Calculated properties

With DFT-r2SCAN, we obtain for orthorhombic La₂IrSn₄ (space group #38) a states at the Fermi level per eV per atom of its element (La 5d) of 0.54, a states at the Fermi level per eV per atom of its element (La 4f) of 0.10, a states at the Fermi level per eV per atom of its element (Ir 5d) of 0.58, a states at the Fermi level per eV per atom of its element (Sn 5s) of 0.047 and a states at the Fermi level per eV per atom of its element (Sn 5p) of 0.34.

With DFT-HSE06, we obtain for trigonal ZnSbAsO₆ (space group #163) a calculated band gap of 3.83 eV.

Calculations on rhombohedral La₆MoO₁₂ (space group #148) (+1.5% isotropic strain within the (10-10) plane) with DFT-r2SCAN yield a lowest optical phonon at the zone centre (negative if imaginary) of 78.97 cm⁻¹, a mean electronic relative permittivity of 4.550 and a long-wavelength refractive index (mean over directions) of 2.133.

With MS-PBEl, we obtain for Bi2InTe2Se2Cl (space group Cm) (remark: doubtful: it includes the strain energy of another functional's geometry) a formation energy of -0.34 eV/atom.

Calculations on electrons in Ag2Te4O11 (space group P-1) with r²SCAN+SOC yield a Seebeck coefficient at 600 K (doping 1e+18 per cm³) of -637 μV/K, a Seebeck coefficient at 600 K (doping 1e+19 per cm³) of -440 μV/K, a Seebeck coefficient at 600 K (doping 1e+20 per cm³) of -252 μV/K and a Seebeck coefficient at 600 K (doping 1e+21 per cm³) of -87 μV/K.

Calculations on hexagonal InGa₄Sn (space group #191) with DFT-r2SCAN yield an electrons per atom (filled shells, In 5s) of 1.4, a band centre from the Fermi level (filled shells, In 5s) of -3.99 eV, an electrons per atom (filled shells, In 5p) of 1.3, a band centre from the Fermi level (filled shells, In 5p) of -3.81 eV, an electrons per atom (filled shells, Ga 4s) of 1.1 and a band centre from the Fermi level (filled shells, Ga 4s) of -6.33 eV.

Calculations on hexagonal dipotassium diselenide (KSe) (space group #194) with DFT-r2SCAN (remark: without LO-TO splitting) yield a highest zone-center phonon frequency of 255 cm-1.

Calculations on monoclinic Pd₃RhTe₈ (space group #12) with r²SCAN+rVV10 yield a volume of 24.4 Å³/atom.

With optPBE-vdW, we obtain for tetragonal Ba₂AgCd₄Al₃ (space group #115) a density of states within about 0.2 eV of the Fermi level of 0.553 states/eV per atom.

With DFT-PBEsol, we obtain for antimony substituting for phosphorus (Sb(P)) (next to 3 Hf, 1 Sc and 2 Y) in monoclinic YScHf₂P₄ (space group #10) (sublattice concentration 1/16) a density of states within about 0.4 eV of the Fermi level of 0.337 states/eV per atom.

Calculations on (NH4)2TeBr6 (space group Fm-3m) with r²SCAN+SOC yield a valence spin splitting of 0.00 meV, a valence spin splitting coefficient α of 0.00 eV Å, a conduction spin splitting of 0.00 meV and a conduction spin splitting coefficient α of 0.00 eV Å.

Calculations on Fe3RhPt6 (space group P21/m) with DFT-r2SCAN yield a magnetisation of 1.09 T and a spin polarisation at Fermi level of -39 %.

With DFT-r2SCAN, we obtain for tetragonal Y₂Pd₄GaSi₃ (space group #115) a nearest neighbours (Pd–Si) of 2.37 Å, a nearest neighbours (Pd–Ga) of 2.48 Å and a nearest neighbours (Y–Pd) of 3.15 Å.

With r²SCAN+rVV10, we obtain for orthorhombic ScAlSe₃ (space group #62) (T/K = 600) a median speed (heat carriers along the worst direction) of 1.6 km/s and a median lifetime (heat carriers along the worst direction) of 34 ps.

Calculations on BeZn3SeTeS2 (space group Pmm2) with DFT-r2SCAN (remark: doubtful) yield a hole mass (harmonic mean over directions) of 0.472 m_e.

With r²SCAN with HSE06 band edges, we obtain for iron substituting for platinum (Fe(Pt)) in orthorhombic Na₂PtSe₂ (space group #36) a zero phonon line (electron capture at charge +1) of 1.34 eV, a relaxation energy (electron capture at charge +1) of 0.39 eV, a mean phonon energy (electron capture at charge +1) of 22 meV, a lower bound on the Huang Rhys factor (electron capture at charge +1) of 17.4, a classical barrier to nonradiative capture (electron capture at charge +1) of 0.58 eV and an emission peak if radiative (electron capture at charge +1) of 0.95 eV.

Calculations on amorphous Sb45Ge6Se49 with r²SCAN+rVV10 (remark: a learned potential made the glass) yield a mean Born charge (Ge) of 2.42 e, a mean Born charge (Sb) of 2.01 e and a mean Born charge (Se) of -2.13 e.

Calculations on orthorhombic LaY₂PdPt₂Sn₃ (space group #38) with DFT-r2SCAN yield a mean Bader charge (La) of 1.50 e, a mean Bader charge (Y) of 1.75 e, a mean Bader charge (Pd) of -1.07 e, a mean Bader charge (Pt) of -1.76 e and a mean Bader charge (Sn) of -0.14 e.

Calculations on trigonal MgHgS₂ (space group #156) with r²SCAN+SOC (remark: The undoped crystal's own electrons and holes change the coefficient by 10 μV/K or more up to 10¹⁸ per cm³ at 900 K, and the second set's often at heavier doping and lower temperature too. Those values hang on the gap, and on giving electrons and holes the same relaxation time. r2SCAN usually makes a gap too narrow. HSE06 gives these bands a gap of 1.72 eV) yield a undoped conductivity over relaxation time (600 K) of 9.3e-05 ×10¹⁸ per Ω m s and a undoped conductivity over relaxation time (900 K) of 0.0066 ×10¹⁸ per Ω m s.

With DFT-r2SCAN, we obtain for triclinic Rb₃LiTi₇O₁₆ (space group #1) a nearest neighbours (Ti–O) of 1.71 Å, a nearest neighbours (Li–O) of 2.04 Å and a nearest neighbours (Rb–O) of 2.76 Å.

With DFT-r2SCAN, we obtain for Ni2PdPt8 (space group C2/m) a quadrupole coupling size (Pd) of 27.9 MHz and a highest NQR line (Pd) of 7.99 MHz.

With DFT-r2SCAN, we obtain for tetragonal La₂Cu₄AgSn₃ (space group #115) a volume of 21.0 Å³/atom.

With r²SCAN+rVV10, we obtain for hexagonal Al₂Mo₃N₆ (space group #193) a bulk modulus of 290 GPa.

Calculations on tetragonal IrWO₄ (space group #109) (-1.6% [100] uniaxial strain) with DFT-PBEsol yield a density of states within about 0.4 eV of the Fermi level of 0.448 states/eV per atom, an energy relative to the unstrained cell of 3.003 meV/atom and a uniaxial stress, positive in tension of -5.279 GPa.

Calculations on a nickel monosilicide (111) (Pnma)/Cu₂CdSnTe₄(001) (I-42m) junction with r²SCAN+rVV10 yield a shortest distance across of 2.31 Å and an interface dipole of -0.10 eV.

Calculations on K2BeSnSe4 (space group I-42m) with PBEsol, with faces that a learned potential relaxed and DFT didn't yield a formation energy of a 5 nm particle, from slabs that a learned potential relaxed and DFT didn't of -0.734 eV per atom.

With DFT-r2SCAN, we obtain for rhombohedral Ti₄Ru (space group #166) a states at the Fermi level of 0.86 per eV per atom.

Calculations on rhombohedral Y₄RuCu₂Zn (space group #166) with DFT-r2SCAN yield an interband ε2 (3 eV) of 8.8 and an interband ε2 (5 eV) of 7.8.

Calculations on amorphous In43Ge22Sn19Si16 oxide with r²SCAN+rVV10 (remark: a learned potential made the glass) yield a harmonic heat capacity (500 K) of 0.501 J/(g K) and a harmonic heat capacity (600 K) of 0.520 J/(g K).

Calculations on trigonal Rh₂Au₃Zn₄ (space group #164) with DFT-r2SCAN yield an absorption of a small sphere in water (400 to 700 nm) of 22 μm²/μm³ and an absorption of a small sphere in water (700 to 1350 nm) of 5.1 μm²/μm³.

Calculations on Be2Si2As3P (space group C2) with r²SCAN+SOC yield a undoped Seebeck coefficient (900 K) of 9 μV/K.

With DFT-HSE06, we obtain for a complex of yttrium substituting for titanium and yttrium substituting for titanium (Y(Ti)–Y(Ti)) in anatase titanium dioxide (remark: the host may rearrange around Y_Ti–Y_Ti(+1)) a net spin moment (charge +1) of 1 μB.